Computed values

At the r2SCAN level, SrAg3In3 [#59] shows a volume of the unit cell (14 atoms) of 332.9 Å³.